Calculated properties

## CsLuZnTeSe2 in Cmcm
r²SCAN+rVV10 results
cell volume V: 763.2 Å³
number of atoms in the cell: 24

## titanium gallium aluminum nitride Ti4GaAlN2 in P-6m2
PET-MAD-S 1.6 (machine-learned potential) results
cell volume V (8 atoms): 104.4 Å³

## barium bismuth technetium oxide Ba2BiTcO6 in I4/m
DFT-r2SCAN results
cell volume V: 306.4 Å³
number of formula units Z: 2

## TiAl2 intermetallic in Fm-3m
PET-OMAD-S (machine-learned potential) results
cell volume V (12 atoms): 232.5 Å³

## Ti3CuAg2Al9 in R3
MACE-MPA-0 (machine-learned potential) results
cell volume V (hexagonal axes, Z = 3): 792.4 Å³
volume per atom: 17.61 Å³

## calcium indium aluminum chloride CaInAlCl6 in P312
HISS results
cell volume V: 267.8 Å³
number of atoms in the cell: 9

## hafnium indium gallium carbide Hf4InGaC2 in P-6m2
SevenNet-0 (machine-learned potential) results
cell volume V: 138.5 Å³
number of formula units Z: 1
volume per atom: 17.31 Å³

## MgHgSeS in R3m
r²SCAN+rVV10 results
cell volume V (hexagonal axes): 307.9 Å³
number of formula units Z: 3

## lithium palladium gallium oxide Li4PdGaO6 in C2
DFT-r2SCAN results
cell volume V: 211.0 Å³
number of atoms in the cell: 24

## ε-NbN in P63/mmc
DFT-r2SCAN results
cell volume V (8 atoms): 86.55 Å³

## Na2HgIn in F-43m
r²SCAN+rVV10 results
cell volume V (16 atoms): 370.7 Å³
volume per atom: 23.17 Å³

## MoMnRhGe in F-43m
DFT-r2SCAN results
cell volume V: 224.3 Å³
number of atoms in the cell: 16
volume per atom: 14.02 Å³

## CdHg3Se3Te in R3m
DFT-r2SCAN results
cell volume V (hexagonal axes): 743.1 Å³
number of formula units Z: 3

## Hg7S2Te5 in R3m
PET-MAD-S 1.6 (machine-learned potential) results
cell volume V (hexagonal axes): 1377 Å³
number of atoms in the cell: 42
volume per atom: 32.79 Å³

## PtNi2Cu3 in R-3m
EAM (force field) results
cell volume V (hexagonal axes): 414.6 Å³
number of formula units Z: 6

## RhPdSn intermetallic in Pnma
DFT-r2SCAN results
cell volume V (12 atoms): 194.6 Å³